First-principles data

When Pnnm CaBr2(010) on F-43m CdTe(100) is calculated with r2SCAN+rVV10, the W_sep is 0.46 J/m2, the shortest film–substrate distance is 2.84 Å and the interfacial dipole energy is -0.45 eV.
When ordered YPt2Ge0.5Si1.5 (space group No. 115) is calculated with DFT (r2SCAN), the average Bader volume of Y is 15.0 Å^3, the average Bader volume of Pt is 23.6 Å^3, the average Bader volume of Ge is 14.3 Å^3 and the average Bader volume of Si is 12.0 Å^3.
We ran GLLB-SC on SiSn (space group I-4) (-1.6% biaxial strain in the (001) plane) and found that its CBM effective mass is 0.26 m_0.
When Cs3K2AgSb2 (space group No. 166) is calculated with GW (G0W0 from r2SCAN), the computed E_gap is 1.94 eV.